{"compound": "titanium(II) telluride (TiTe)", "space_group": "P6_3/mmc", "system": "(10-11) surface, terminated by half a layer of Ti over Te", "method": "r2SCAN", "moment within spheres of topmost atoms (Ti) [μB]": 0.94}
{"compound": "YGaO3", "space_group": "P6_3/mmc", "system": "conduction electrons", "method": "HSE06 with spin–orbit coupling", "Seebeck coefficient at 900 K (doping 1e+18 per cm³) [μV/K]": -511, "Seebeck coefficient at 900 K (doping 1e+19 per cm³) [μV/K]": -315, "Seebeck coefficient at 900 K (doping 1e+20 per cm³) [μV/K]": -141}
{"compound": "IrCo2Ga3", "space_group": "P4/mmm", "method": "r2SCAN", "volume [Å³/atom]": 12}
{"compound": "CrTh3N6", "space_group": "Cmc21", "method": "r2SCAN", "energy above hull [meV/atom]": 0.0, "cohesive energy [eV/atom]": 6.58, "density [g/cm³]": 8.92, "formation energy with spin-orbit coupling [eV/atom]": -1.575}
{"compound": "TaNbCo6Al4", "space_group": "I4/mmm", "system": "(001) plane strained biaxially by -2.25%", "method": "r2SCAN+rVV10", "volume [Å³/atom]": 12}
{"compound": "stannite CCdTS", "space_group": "I-42m", "system": "substitutional Sr on the Cd site, site fraction 1/4", "method": "HSE06", "remark": "doubtful", "calculated widest gap near the Fermi level [eV]": 1.079, "measured": "undoped Cu2CdSnS4 (tetragonal, I-42m): band gap 1.38 eV"}
{"compound": "Y2Sc3", "space_group": "R-3m", "method": "r2SCAN", "plasma frequency [eV]": 2.67, "rms Fermi velocity [×10⁵ m/s]": 2.73, "resistivity times mean free path [×10⁻¹⁶ Ω m²]": 20.2, "lowest plasma frequency [eV]": 2.60, "highest plasma frequency [eV]": 2.70, "resistivity times mean free path along best axis [×10⁻¹⁶ Ω m²]": 19.3}
{"compound": "TiNiPt3", "space_group": "C2/m", "method": "r2SCAN", "plasma frequency [eV]": 3.37, "rms Fermi velocity [×10⁵ m/s]": 2.83, "resistivity times mean free path [×10⁻¹⁶ Ω m²]": 14.7, "lowest plasma frequency [eV]": 2.85, "highest plasma frequency [eV]": 3.67, "resistivity times mean free path along best axis [×10⁻¹⁶ Ω m²]": 12.4}